C₁₆H₂₀MnN₆O₈ [P1̄, No. 2] by r²SCAN+rVV10 shifted to the HSE06 gap → refractive index extrapolated to infinite wavelength 1.78, optical permittivity ε_opt 3.16, n(589 nm) 1.82, static electronic birefringence 0.408, birefringence at 589 nm 0.457, V-number 22
strontium gallium tantalum oxide Sr₂GaTaO₆ [I4/m, No. 87], F at the O position (FO), 8h position, fractional coordinates 0.22, 0.28, 0, optimal growth conditions for forming this defect by r²SCAN with HSE06 band edges (remark: further charges may be stable) → defect formation energy with EF halfway between the VBM and CBM 0.29 eV
PrAsO4 [I41/a], electrons by r²SCAN + SOC → peak thermoelectric power factor per relaxation time at 300 K 26 ×10¹⁰ W/(m K² s), peak thermoelectric power factor per relaxation time at 600 K 56 ×10¹⁰ W/(m K² s), peak thermoelectric power factor per relaxation time at 900 K 73 ×10¹⁰ W/(m K² s)
Pd-Mn-Ni compound Pd₂Mn₃Ni₂ [Fmm2, No. 42] by DFT-PBEsol (remark: doubtful) → mean atomic volume 12 Å³/atom